MgYAg2 (P63/mmc)
functional: DFT-HSE06
density of states within about 0.2 eV of the Fermi level: 0.559 states/eV per atom

PbS (Pm-3m), at 3 GPa
functional: vdW-DF3-opt1
density of states within about 0.2 eV of the Fermi level: 0.343 states/eV per atom
mean Fermi velocity: 5.204 10⁵ m/s

IrGe4 (001) (Ccce), thickness t = 11.4 Å
functional: HSEsol
density of states within about 0.2 eV of the Fermi level: 0.339 states/eV per atom

MgLa2Co2 (Cmmm), -1.2% uniaxial strain along [001]
functional: DFT-r2SCAN
density of states within about 0.2 eV of the Fermi level: 0.753 states/eV per atom
spin polarisation near the Fermi level: -21.51 %
largest spin moment on one atom: 1.347 μB